According to r2SCAN+rVV10, NaCmBr4 [P-1] has an energy separation to the next valence band of the same spin of 0.00 eV.
According to DFT-r2SCAN, CaCoSi3 [I4mm] has a C_abs/V of a small sphere in water (400–700 nm) of 15 μm²/μm³ and a C_abs/V of a small sphere in water (700–1350 nm) of 5.3 μm²/μm³.
According to r2SCANh, Cs2CdSn3Se8 [P212121] has a calculated VBM–CBM gap of 2.29 eV. Measurements on Cs2CdSn3Se8 (P212121) find a band gap of 2.16 eV (orthorhombic).
According to DFT-r2SCAN, trigonal Mg3Ag2Ga4Al2 [P-3m1, no. 164] has an Ag 4d PDOS at E_F (states/eV/Ag atom) of 0.044, a Ga 4s PDOS at E_F (states/eV/Ga atom) of 0.043, a Ga 4p PDOS at E_F (states/eV/Ga atom) of 0.32 and an Al 3p PDOS at E_F (states/eV/Al atom) of 0.12.
According to r2SCAN+rVV10 with HSE06 band edges, hexagonal MoS2(0001)/rhombohedral MgPdF6(01-12) has a valence band offset E_v(MoS2) − E_v(MgPdF6) of 3.61 eV and a conduction band offset E_c(MoS2) − E_c(MgPdF6) of 0.815 eV.
At the DFT-r2SCAN level, Gd3AmS6 [P21/m] shows a modulus of the Gd atomic spin moment with SO coupling of 6.93 μ_B, a modulus of the Am atomic spin moment with SO coupling of 5.73 μ_B and a net spin moment with SOC of 5.84 μB per formula unit.
According to r2SCAN+rVV10, orthorhombic CsYZnSe3 [Cmcm, no. 63] has an avg. Bader charge (Cs) of 0.81 e, an avg. Bader charge (Y) of 1.97 e, an avg. Bader charge (Zn) of 0.73 e and an avg. Bader charge (Se) of -1.17 e.
According to r2SCAN+rVV10, BaYAlTe4 [P21/m] has a bandgap pressure coefficient α_P of -84.3 meV/GPa, a calculated volumetric deformation potential of the energy gap of 2.59 eV, a calculated direct band gap deformation potential ∂E_g,dir/∂ln V of 0.70 eV and a K of 30.7 GPa.
At the TPSS level, YbAgRuSi2 [F222] (remark: doubtful: it includes the strain energy of another functional's geometry) shows a mixing enthalpy with respect to I4/mmm YbRu2Si2 and I4/mmm YbAg2Si2 of 111.4 meV atom⁻¹.
According to DFT-r2SCAN, a neutral missing Sr atom (V_Sr) in rhombohedral Sr2Ti7O16 [R-3, no. 148] (Sr-rich growth conditions) has a net moment change of 0.0 μ_B.
According to DFT-r2SCAN, Rh2Ir7Pt [P-1] has an avg. Bader charge (Rh) of 0.14 e, an avg. Bader charge (Ir) of -0.02 e and an avg. Bader charge (Pt) of -0.17 e.
At the r2SCAN+U shifted to the HSE06 gap level, Fe6OF11 [Amm2] shows an a-axis refractive index at 589 nm of 1.79, a real part of the refractive index for E ∥ b at 589 nm of 1.64 and a real part of the refractive index for E ∥ c at 589 nm of 1.70.
At the DFT-r2SCAN level, a (10-10)-oriented surface of α-MoB2 (outermost layer a half-occupied layer of Mo, subsurface B) shows a surface relaxation Δz of the outer Mo atoms (relative to the slab center, outward positive) of -0.35 Å.
At the DFT-PBEsol level, monoclinic SrPbC4N4S4 [C2, no. 5] (at the lattice parameters of BaPbC4N4S4) shows a calculated VBM–CBM gap of 2.78 eV.
According to r2SCAN+U, trigonal LiSrPuBr6 [P-31c, no. 163] has a modulus of the Pu atomic spin moment with SO coupling of 4.65 μ_B and a net spin moment with SOC of 4.86 μB per formula unit.
At the DSH level, trigonal Sr2H2O2ClBr [P3m1, no. 156] shows a calculated smallest valence-to-conduction band gap at the same k-point of 7.641 eV.
According to HSEsol, Cd4ZnSTe4 [C2] has a calculated VBM–CBM gap of 1.33 eV.
According to r2SCAN with spin–orbit coupling, conduction electrons in monoclinic WO3 [P21/c, no. 14] has an absolute Seebeck coefficient S(T = 300 K) at doping level N = 1e+18 cm⁻³ of -511 μV K⁻¹, an absolute Seebeck coefficient S(T = 300 K) at doping level N = 1e+19 cm⁻³ of -319 μV K⁻¹, an absolute Seebeck coefficient S(T = 300 K) at doping level N = 1e+20 cm⁻³ of -151 μV K⁻¹ and an absolute Seebeck coefficient S(T = 300 K) at doping level N = 1e+21 cm⁻³ of -26 μV K⁻¹.
At the r2SCAN+rVV10 level, rhombohedral HgZnSeS [R3m, no. 160] (calculated at 300 K) shows a median phonon group velocity (heat-carrying modes, κ_max direction) of 1.4 km s⁻¹ and a median relaxation time τ of the heat carriers in the direction of maximum thermal conductivity of 5.0 ps.
At the r2SCAN+rVV10 level, a film of cubic HfN(100) on cubic LaAlO3(110) (remark: this method failed a lab check: work of separation) shows an ideal work of separation of 2.01 J m-2.
According to G0W0 from r2SCAN, monoclinic Mn5NiSi6 [P21, no. 4] (start: r²SCAN) has a G0W0 electron lifetime at 2 eV of 5.0 fs, a λ_IMFP of electrons at an energy of 2 eV (G0W0) of 0.9 nm, a τ_h at 2 eV (G₀W₀) of 4.6 fs, an inelastic mean free path (IMFP) of 2 eV holes from G₀W₀ of 0.4 nm, a λ_IMFP of electrons at an energy of 5 eV (G0W0) of 0.7 nm and a majority-to-minority spin ratio of the inelastic mean free path of 2 eV electrons in the G₀W₀ approximation of 8.6.
At the DFT-r2SCAN level, tetragonal Pd15PtCu4 [P4/mmm, no. 123] shows a mean Bader atomic volume of palladium of 15.0 Å3, a mean Bader atomic volume of platinum of 16.7 Å3 and a mean Bader atomic volume of copper of 11.2 Å3.
According to DFT-r2SCAN, cubic TiNiAuZn [F-43m, no. 216] has an ε_2^inter(0.5 eV) of 77, an ε_2^inter(0.75 eV) of 41, an ε_2^inter(1 eV) of 20, an ε_2^inter(1.25 eV) of 12, an ε_2^inter(1.5 eV) of 13 and an ε_2^inter(2 eV) of 20.
According to r2SCAN+rVV10, rhombohedral CaCu [R-3m, no. 166] has an ε_2^inter(0.5 eV) of 63, an ε_2^inter(0.75 eV) of 35, an ε_2^inter(1 eV) of 15, an ε_2^inter(1.25 eV) of 16, an ε_2^inter(1.5 eV) of 12 and an ε_2^inter(2 eV) of 4.7.
According to r2SCAN with HSE06 band edges, Sr on the Ba site (Sr_Ba) in cubic BaSr3F8 [Pm-3m, no. 221] (remark: Its formation energy is below zero at every Fermi level, so either the crystal takes up this defect in bulk, or a competing phase that would limit it isn't listed) has a no-phonon line energy for electron trapping by the defect in charge state +1 of 6.86 eV, a Franck–Condon shift for electron capture at charge +1 of 2.86 eV, a mean phonon energy ħω for electron capture at q = +1 of 47 meV, a Huang–Rhys factor S (lower bound, electron capture, q = +1) of 60.8, a classical barrier for nonradiative electron capture in the +1 charge state of 1.40 eV and a peak photon energy emitted if electron capture by the +1 charge state is radiative of 4.00 eV.
At the DFT-r2SCAN level, orthorhombic SrNiZn2 [Cmcm, no. 63] shows a bulk modulus B of 52 GPa.
At the r2SCAN+rVV10 level, monoclinic K2ScHCl6 [C2/m, no. 12] shows a calculated E_g^dir of 4.26 eV.
At the r2SCAN and r2SCAN+rVV10 level, BiGeTe3 [P-31m] shows an ε_∞ of 14.8, an ionic dielectric constant ε_ion of 13.6, a refractive index n of 3.85, a birefringence of 0.778, a sub-bandgap reflectance of 0.345 and a clamped-ion polarisability of 33.4 Å³ per formula unit.
According to DFT-r2SCAN, LaScOS2 [P4/nmm] (on the lattice of LaScOSe2) has an energy at which optical absorption first reaches 10 per micrometre of 2.795 eV, a reflectivity at 589 nm of 22.70 %, an optical constant n at 589 nm of 2.819, an extinction coefficient k at 589 nm of 0.031, an optical constant n at 193 nm of 1.848 and an extinction coefficient k at 193 nm of 1.436.
According to r2SCAN+rVV10, orthorhombic CaGeSe2 [Pmn21, no. 31] has a bandgap pressure coefficient α_P of -51.6 meV/GPa, a calculated volumetric deformation potential of the energy gap of 2.53 eV, a calculated direct band gap deformation potential ∂E_g,dir/∂ln V of 2.51 eV and a K of 48.9 GPa.
At the DFT-r2SCAN level, orthorhombic LaPt2Au10 [Fmmm, no. 69] shows an ε_2^inter(3 eV) of 12 and an ε_2^inter(5 eV) of 6.0.
At the SevenNet-l3i5 (machine-learned potential) level, tetragonal CaCuFeGe2 [I-4m2, no. 119] (+2.4% biaxial strain parallel to (001)) (remark: not the ground state) shows an energy relative to the unstrained structure of 5.776 meV atom⁻¹ and a direction-averaged in-plane stress σ_ip (positive for tension) of 2.127 GPa.